| formula | space group | functional | remark | result |
|---|---|---|---|---|
| ordered Ba0.5Sr0.5O2 | Cmmm | PBEsol | - | cell volume (12 atoms) 179.1 Å³ |
| Pb3Cd3S2Te4 | P4mm | PBEsol | - | cell volume 337.6 Å³; number of formula units Z 1 |
| Li2Si3B2O10 | C2 | r²SCAN | - | cell volume (68 atoms) 688.2 Å³; volume per atom 10.12 Å³ |
| Zn3Mg3N4 | P2/m | PET-OMat-S (machine-learned potential) | - | cell volume 124.4 Å³; number of formula units Z 1 |
| AgI2Br | Cmcm | vdW-DF3-opt2 | - | cell volume 547.4 Å³; number of formula units Z 4 |
| Rb2Zn3O4 | C2/c | r²SCAN | - | cell volume (36 atoms) 555.5 Å³; volume per atom 15.43 Å³ |
| PbSn4Se5 | I4/mmm | PET-MAD-S 1.6 (machine-learned potential) | - | cell volume 557.3 Å³; number of atoms in the cell 20 |
| HfPd7P2 | I4/mmm | r²SCAN | - | cell volume 309.4 Å³; number of formula units Z 2 |
| AlB2-type magnesium diboride | - | PBEsol | - | cell volume 28.45 Å³; number of atoms in the cell 3; volume per atom 9.483 Å³ |
| PaIrAl | P-62m | r²SCAN | - | cell volume 173.1 Å³; number of formula units Z 3 |
| HfZrTiN3 | Imm2 | r2SCAN+rVV10 | - | cell volume 132.9 Å³; number of atoms in the cell 12 |
| Au | I4/mmm | MACE-MPA-0 (machine-learned potential) | - | cell volume 36.44 Å³; number of atoms in the cell 2 |
| KNbTeO6 | P41 | r²SCAN | - | cell volume 544.7 Å³; number of atoms in the cell 36 |
| MoSBr | P-1 | r2SCAN+rVV10 | - | cell volume 252.6 Å³; number of atoms in the cell 12 |
| Cs4Mg2SnSi | Amm2 | LC-ωPBE+SOC | - | cell volume (16 atoms) 705.2 Å³ |
| AcInOTe2 | P4/nmm | HSE06 | - | cell volume (Z = 2) 280.9 Å³ |
| K2PdHg2Cl8 | C2/m | PBEsol | - | cell volume 684.0 Å³; number of formula units Z 2 |
| ordered Hf0.5Ti0.5O2 | I41md | LDA | - | cell volume 266.0 Å³; number of atoms in the cell 24; volume per atom 11.08 Å³ |
| cubic aluminium trifluoride | - | MACE-MPA-0 (machine-learned potential) | - | cell volume 48.32 Å³; number of formula units Z 1 |
| In3Ag5O4 | C2/m | LDA | - | cell volume (Z = 2) 429.0 Å³ |
| Ta11Rh4 | P42/mnm | r²SCAN | - | cell volume (Z = 2) 506.4 Å³ |
| Rb2Pd(BrO3)6 | R-3 | r²SCAN | - | cell volume (hexagonal axes, Z = 3) 1297 Å³; volume per atom 16.01 Å³ |
| Cr3NiP4 | P-1 | PBEsol | not the ground state | cell volume (16 atoms) 189.8 Å³; volume per atom 11.86 Å³ |
| MnRu2Bi | Fm-3m | LDA | - | cell volume 243.1 Å³; number of atoms in the cell 16 |
| Hf2PtCu | P4/mmm | r²SCAN | - | cell volume (4 atoms) 69.66 Å³ |
| BaCdSbI | R-3m | r2SCAN+rVV10 | - | cell volume (hexagonal axes, 24 atoms) 927.4 Å³; volume per atom 38.64 Å³ |
| Ba5In6O14 | Cmc21 | r²SCAN | - | cell volume 1918 Å³; number of formula units Z 4 |
| AuCuCl2 | P4/mmm | SevenNet-l3i5 (machine-learned potential) | doubtful: it relaxed to a cell whose proportions differ from the given one's by over 8% | cell volume (4 atoms) 116.4 Å³; volume per atom 29.11 Å³ |
| HfNb3GaC3 | P3m1 | r²SCAN | - | cell volume 105.0 Å³; number of atoms in the cell 8 |
| copper (Cu) | - | r²SCAN | - | cell volume (4 atoms) 45.69 Å³ |
| B2PAs | I-42d | PET-OMat-S+D3(BJ) (machine-learned potential) | - | cell volume (Z = 4) 199.2 Å³ |
| CsAuSb2 | C2/m | r2SCAN+rVV10 | - | cell volume 292.3 Å³; number of formula units Z 2 |